First-principles data

With r²SCAN+rVV10, we obtain for Y8Ge3SbTe4 (space group R-3m) a field gradient Vzz (Ge) of 0.98 ×10²¹ V/m², a field gradient's asymmetry (Ge) of 0.37, a quadrupole coupling size (Ge) of 4.64 MHz, a highest NQR line (Ge) of 0.765 MHz, a field gradient Vzz (Sb) of 1.51 ×10²¹ V/m² and a field gradient's asymmetry (Sb) of 0.00.

Calculations on CrFeAg2O4 (space group P-3m1) with r²SCAN+U yield a field gradient Vzz (Ag) of -17.7 ×10²¹ V/m², a field gradient's asymmetry (Ag) of 0.00, a field gradient Vzz (Fe) of 3.19 ×10²¹ V/m², a field gradient's asymmetry (Fe) of 0.01, a field gradient Vzz (Cr) of 2.27 ×10²¹ V/m² and a field gradient's asymmetry (Cr) of 0.02.

With r²SCAN+rVV10, we obtain for KSb4F13 (space group I4/m) a field gradient Vzz (K) of -1.05 ×10²¹ V/m², a field gradient's asymmetry (K) of 0.00, a quadrupole coupling size (K) of 1.53 MHz, a highest NQR line (K) of 0.763 MHz, a field gradient Vzz (Sb) of -37.2 ×10²¹ V/m² and a field gradient's asymmetry (Sb) of 0.14.

Calculations on SmTlS2 (space group R-3m) with r²SCAN+rVV10 yield a field gradient Vzz (Tl) of -6.64 ×10²¹ V/m², a field gradient's asymmetry (Tl) of 0.00, a field gradient Vzz (S) of 1.05 ×10²¹ V/m², a field gradient's asymmetry (S) of 0.00, a quadrupole coupling size (S) of 1.76 MHz and a highest NQR line (S) of 0.882 MHz.

Calculations on orthorhombic BaH4P2O8 with r2SCAN yield a field gradient Vzz (Ba) of 12.7 ×10²¹ V/m², a field gradient's asymmetry (Ba) of 0.16, a quadrupole coupling size (Ba) of 72.4 MHz, a highest NQR line (Ba) of 36.3 MHz, a field gradient Vzz (P) of -4.61 ×10²¹ V/m² and a field gradient's asymmetry (P) of 0.75.

Calculations on KFePdF6 (space group P312) with r²SCAN+U yield a field gradient Vzz (F) of -7.05 ×10²¹ V/m² and a field gradient's asymmetry (F) of 0.92.

Calculations on Na4BiSb3Te8 (space group R-3m) with r²SCAN+rVV10 yield a field gradient Vzz (Bi) of 4.08 ×10²¹ V/m², a field gradient's asymmetry (Bi) of 0.00, a quadrupole coupling size (Bi) of 41.6 MHz, a highest NQR line (Bi) of 6.94 MHz, a field gradient Vzz (Sb) of 1.56 ×10²¹ V/m² and a field gradient's asymmetry (Sb) of 0.26.

With r²SCAN+rVV10, we obtain for ordered Cs2.5Li0.5Sb (space group P63/mmc) a field gradient Vzz (Li) of -0.36 ×10²¹ V/m², a field gradient's asymmetry (Li) of 0.00, a quadrupole coupling size (Li) of 0.351 MHz, a highest NQR line (Li) of 0.176 MHz, a field gradient Vzz (Sb) of -0.31 ×10²¹ V/m² and a field gradient's asymmetry (Sb) of 0.00.

Calculations on URbO3Cl (space group P21/m) with r2SCAN yield a field gradient Vzz (Rb) of 2.42 ×10²¹ V/m², a field gradient's asymmetry (Rb) of 0.82, a quadrupole coupling size (Rb) of 7.81 MHz, a highest NQR line (Rb) of 4.32 MHz, a field gradient Vzz (U) of 61.5 ×10²¹ V/m² and a field gradient's asymmetry (U) of 0.89.

With r2SCAN, we obtain for V2PaScO8 (space group I-4) a field gradient Vzz (Sc) of 0.58 ×10²¹ V/m², a field gradient's asymmetry (Sc) of 0.00, a quadrupole coupling size (Sc) of 3.10 MHz and a highest NQR line (Sc) of 0.665 MHz.

With r2SCAN, we obtain for Ca2FeNi3Ge4 (space group P-4m2) a field gradient Vzz (Ca) of 0.93 ×10²¹ V/m², a field gradient's asymmetry (Ca) of 0.06, a quadrupole coupling size (Ca) of 0.921 MHz, a highest NQR line (Ca) of 0.197 MHz, a field gradient Vzz (Fe) of 0.37 ×10²¹ V/m² and a field gradient's asymmetry (Fe) of 0.43.

Calculations on C14H18Cl2N2O2Pd (space group P21/c) with r²SCAN+rVV10 yield a field gradient Vzz (N) of -3.73 ×10²¹ V/m², a field gradient's asymmetry (N) of 0.78, a quadrupole coupling size (N) of 1.85 MHz, a highest NQR line (N) of 1.74 MHz, a field gradient Vzz (O) of 17.3 ×10²¹ V/m² and a field gradient's asymmetry (O) of 0.75.

Calculations on ZnRuLa3 (space group P-1) with r2SCAN yield a field gradient Vzz (Ru) of -11.4 ×10²¹ V/m², a field gradient's asymmetry (Ru) of 0.64, a quadrupole coupling size (Ru) of 126 MHz, a highest NQR line (Ru) of 35.5 MHz, a field gradient Vzz (Zn) of -1.24 ×10²¹ V/m² and a field gradient's asymmetry (Zn) of 0.81.

With r2SCAN, we obtain for Au2Pd3Ca (space group P6/mmm) a field gradient Vzz (Ca) of 2.47 ×10²¹ V/m², a field gradient's asymmetry (Ca) of 0.00, a quadrupole coupling size (Ca) of 2.44 MHz, a highest NQR line (Ca) of 0.522 MHz, a field gradient Vzz (Pd) of 6.53 ×10²¹ V/m² and a field gradient's asymmetry (Pd) of 0.28.

Calculations on AuPd8Sc2 (space group C2/m) with r2SCAN yield a field gradient Vzz (Sc) of 0.86 ×10²¹ V/m², a field gradient's asymmetry (Sc) of 0.39, a quadrupole coupling size (Sc) of 4.57 MHz and a highest NQR line (Sc) of 0.963 MHz.

Calculations on GaInFeO4 (space group Imma) with r²SCAN+U yield a field gradient Vzz (Ga) of -1.53 ×10²¹ V/m², a field gradient's asymmetry (Ga) of 0.88, a quadrupole coupling size (Ga) of 6.35 MHz and a highest NQR line (Ga) of 3.56 MHz.

With r²SCAN+rVV10, we obtain for Zn2PAt (space group I-42d) a field gradient Vzz (At) of -19.7 ×10²¹ V/m² and a field gradient's asymmetry (At) of 0.00.

With r2SCAN, we obtain for BiAgSrF6 (space group P42nm) a field gradient Vzz (Ag) of 6.10 ×10²¹ V/m², a field gradient's asymmetry (Ag) of 0.78, a field gradient Vzz (Sr) of 5.39 ×10²¹ V/m², a field gradient's asymmetry (Sr) of 0.60, a quadrupole coupling size (Sr) of 39.8 MHz and a highest NQR line (Sr) of 6.43 MHz.

With r2SCAN, we obtain for Ga2Au2Ca (space group I4/mmm) a field gradient Vzz (Ca) of -0.60 ×10²¹ V/m², a field gradient's asymmetry (Ca) of 0.00, a quadrupole coupling size (Ca) of 0.593 MHz and a highest NQR line (Ca) of 0.127 MHz.

With r2SCAN, we obtain for InGaSn3 (space group P21/m) a field gradient Vzz (In) of 1.58 ×10²¹ V/m², a field gradient's asymmetry (In) of 0.87, a quadrupole coupling size (In) of 29.5 MHz, a highest NQR line (In) of 4.60 MHz, a field gradient Vzz (Ga) of -2.18 ×10²¹ V/m² and a field gradient's asymmetry (Ga) of 0.77.

With r²SCAN+rVV10, we obtain for KHg2GaBr4 (space group Fddd) a field gradient Vzz (K) of -2.20 ×10²¹ V/m², a field gradient's asymmetry (K) of 0.11, a quadrupole coupling size (K) of 3.20 MHz, a highest NQR line (K) of 1.60 MHz, a field gradient Vzz (Ga) of 0.85 ×10²¹ V/m² and a field gradient's asymmetry (Ga) of 0.83.

With r2SCAN, we obtain for ordered Cs0.5K0.5CdF3 (space group P4/mmm) a field gradient Vzz (Cs) of -0.197 ×10²¹ V/m², a field gradient's asymmetry (Cs) of 0.00, a quadrupole coupling size (Cs) of 0.016 MHz, a highest NQR line (Cs) of 0.003 MHz, a field gradient Vzz (K) of 0.086 ×10²¹ V/m² and a field gradient's asymmetry (K) of 0.00.

Calculations on Np3Si2 (space group P4/mbm) with r2SCAN yield a field gradient Vzz (Si) of 2.54 ×10²¹ V/m² and a field gradient's asymmetry (Si) of 0.19.

Calculations on PuMnF6 (space group Fm-3m) with r²SCAN+U yield a field gradient Vzz (Mn) of 0.00 ×10²¹ V/m², a field gradient Vzz (F) of 7.57 ×10²¹ V/m² and a field gradient's asymmetry (F) of 0.05.